Computed values

Calculations on LaCu2Si [Cmcm] with GGA-PBEsol yield a cell volume of 285.1 Å³ and a number of atoms in the cell of 16.
Calculations on Ti2NbAu [P4/mmm, No. 123] with r²SCAN yield a volume of the conventional unit cell of 67.96 Å³ and a number of atoms in the cell of 4.
Calculations on RhSbAs [P2_1/c, No. 14] with r2SCAN+rVV10 yield a unit-cell volume (Z = 4) of 234.2 Å³ and a volume per atom of 19.52 Å³.
Calculations on YSc3S8 [P1, No. 1] with PET-OMat-S (machine-learned potential) yield a cell volume (Z = 1) of 247.5 Å³.
Calculations on AgGeSiAs2P [P1, No. 1] with SevenNet-0 (machine-learned potential) (remark: doubtful: it relaxed to a cell whose proportions differ from the given one's by over 8%) yield a unit cell volume of 135.4 Å³ and a number of atoms in the cell of 6.
With r2SCAN+rVV10, we obtain for LiZrPtTl [F-43m, No. 216] a unit cell volume (16 atoms) of 278.2 Å³.
With CHGNet 0.3.0 (machine-learned potential), we obtain for RuIrO4 [Cmmm, No. 65] a cell volume (12 atoms) of 130.3 Å³ and a volume per atom of 10.86 Å³.
With r²SCAN, we obtain for HfNiGa [P-62m, No. 189] a cell volume of 136.4 Å³, a number of formula units Z of 3 and a volume per atom of 15.16 Å³.